{"formula": "Fe17O18", "sg": "#2", "xc": "r2SCAN+U", "C24 [GPa]": -9.3, "C25 [GPa]": -1.4, "C26 [GPa]": -4.9, "C34 [GPa]": 7.2, "C35 [GPa]": -0.6, "C36 [GPa]": 1.6}
{"formula": "Co3Cr4P6O24", "sg": "#2", "xc": "r2SCAN+U", "C24 [GPa]": 7.7, "C25 [GPa]": -8.2, "C26 [GPa]": -7.0, "C34 [GPa]": -4.7, "C35 [GPa]": -7.2, "C36 [GPa]": -7.1}
{"formula": "Bi3FeZr5", "sg": "#189", "xc": "r²SCAN", "C11 [GPa]": 189, "C12 [GPa]": 74.2, "C13 [GPa]": 53.3, "C33 [GPa]": 217, "C44 [GPa]": 52.6}
{"formula": "Tl2Mn(H2P2O7)2·2H2O", "sg": "P-1", "xc": "r2SCAN+U", "C45 [GPa]": 0.3, "C46 [GPa]": 0.4, "C56 [GPa]": 0.4}
{"formula": "RhBa6O2", "sg": "#12", "xc": "r2SCAN+rVV10", "C44 [GPa]": 6.9, "C55 [GPa]": 8.8, "C66 [GPa]": 3.2, "C15 [GPa]": 3.0, "C25 [GPa]": 1.8, "C35 [GPa]": 9.7}
{"formula": "GaPd4Sr2Si3", "sg": "#115", "xc": "r²SCAN", "C11 [GPa]": 160, "C12 [GPa]": 53.5, "C13 [GPa]": 89.0, "C33 [GPa]": 133, "C44 [GPa]": 47.8, "C66 [GPa]": 23.2}
{"formula": "Ni3MnY2Ge4", "sg": "#115", "xc": "r²SCAN", "C11 [GPa]": 195, "C12 [GPa]": 58.3, "C13 [GPa]": 96.3, "C33 [GPa]": 180, "C44 [GPa]": 69.7, "C66 [GPa]": 58.1}
{"formula": "PtAlGe", "sg": "F-43m", "xc": "r²SCAN", "C11 [GPa]": 171, "C12 [GPa]": 123, "C44 [GPa]": 37.2}